1. Ti₅Zr₅Ge₆ in Amm2: r²SCAN cell volume per atom 17.8 Å³ per atom
2. KZnCO₃F in P-6c2, electrons in the conduction band: r2SCAN + SOC Seebeck coefficient (1e+18 cm⁻³ doping, 300 K) -426 uV/K, Seebeck coefficient (1e+19 cm⁻³ doping, 300 K) -233 uV/K, Seebeck coefficient (1e+20 cm⁻³ doping, 300 K) -79 uV/K
3. PbIn₂CdCl₆ in R3: PBEsol hole effective mass mh* harmonically averaged over directions 3.108 mₑ, Voigt–Reuss–Hill shear modulus 5.77 GPa, Hill-averaged Young's modulus 16.04 GPa, elastic stiffness c11 38.93 GPa, elastic stiffness c12 29.57 GPa
4. Al₃Cu₂Mn₂ in Cmmm: r²SCAN number of 3d electrons per manganese atom in filled states 5.8, occupied Mn 3d band center relative to the Fermi level -2.43 eV, number of 3d electrons per copper atom in filled states 9.7, occupied Cu 3d band center relative to the Fermi level -3.76 eV, number of 3p electrons per aluminum atom in filled states 2.6, occupied Al 3p band center relative to the Fermi level -3.84 eV
5. barytocalcite barium calcium carbonate, absolute temperature 300 K: r²SCAN ω at 50% κph accumulation 48 cm^-1, ω at 90% κph accumulation 206 cm^-1
6. CuTlO₂(01-12) surface in R-3m: RPBE (remark: relaxed again to a volume 10% larger than its try's) RPBE-calculated adsorption energy E_ads for COOH -1.41 eV
7. Sn₂Si₃ in Cm, in the unit cell of Ge₂Si₃: PBEsol lowest optical phonon frequency at Γ (imaginary shown as negative) -38.69 cm^-1
8. Ge/Si₁₋ₓGeₓ (x = 0.03125) on a (001) Si₀.₃₁₂₅Ge₀.₆₈₇₅ substrate: HSE06 + SOC conduction band lineup (Si₀.₉₆₈₇₅Ge₀.₀₃₁₂₅ measured from Ge) -0.695 eV, valence band lineup (Ge measured from Si₀.₉₆₈₇₅Ge₀.₀₃₁₂₅) 0.668 eV, calculated band gap of Ge 0.699 eV, calculated band gap of Si₀.₉₆₈₇₅Ge₀.₀₃₁₂₅ 0.672 eV
9. NbCr2 on Si(001): r²SCAN interfacial energy σ 0.65 J m-2
10. SnSrBa in Pnma, electrons in the conduction band: r2SCAN + SOC (remark: The undoped crystal's own electrons and holes change the coefficient by 10 μV/K or more up to 10¹⁹ per cm³ at 600 K and up to 10²⁰ at 900 K, and the second set's often at heavier doping and lower temperature too. Those values hang on the gap, and on giving electrons and holes the same relaxation time. r2SCAN usually makes a gap too narrow. HSE06 gives these bands a gap of 0.33 eV) Seebeck coefficient (1e+18 cm⁻³ doping, 300 K) -412 uV/K, Seebeck coefficient (1e+19 cm⁻³ doping, 300 K) -226 uV/K, Seebeck coefficient (1e+20 cm⁻³ doping, 300 K) -95 uV/K, Seebeck coefficient (1e+21 cm⁻³ doping, 300 K) -38 uV/K
11. AlInN₂ in Pmc2₁, vacancy on the Al sublattice, equilibrated with the crystal's decomposition phases: r2SCAN with HSE06 band edges defect formation energy ΔHD,q (q = +3, EF = EV) 2.81 eV, defect formation energy ΔHD,q (q = +2, EF = EV) 3.73 eV, defect formation energy ΔHD,q (q = +1, EF = EV) 4.45 eV, defect formation energy ΔHD,q (q = -1, EF = EV) 7.85 eV, defect formation energy ΔHD,q (q = -2, EF = EV) 9.74 eV, defect formation energy ΔHD,q (q = -3, EF = EV) 12.00 eV
12. AlIrRuV in F-43m: r²SCAN number of 3p electrons per aluminum atom in filled states 2.3, occupied Al 3p band center relative to the Fermi level -4.58 eV
13. Be₂₄Zn₇SiTe₃₂ in P-43m: r2SCANh calculated bandgap 1.33 eV
14. Cr₂Mn₆Ca₇SrO₂₃ in P1: r2SCAN+U number of 3d electrons per manganese atom in filled states 4.8, centroid of the occupied Mn 3d PDOS (E_VBM = 0) -4.59 eV, number of 3d electrons per chromium atom in filled states 4.0, centroid of the occupied Cr 3d PDOS (E_VBM = 0) -3.31 eV, number of 2p electrons per oxygen atom in filled states 5.1, centroid of the occupied O 2p PDOS (E_VBM = 0) -3.23 eV
15. Au₃BiO₆ in C2/m: r²SCAN electron density-of-states effective mass 1.0 mₑ, conduction-band effective DOS at 300 K 2.6e+19 cm⁻³, energy of the next conduction band above the lowest one 0.90 eV, effective mass (holes) 1.4 mₑ, effective hole mass for density of states calculations 2.0 mₑ, valence band effective density of states Nv at 300 K 6.9e+19 cm⁻³
16. VNbO₄ in I4₁/a: r2SCAN+U cell volume per atom 10.1 Å³ per atom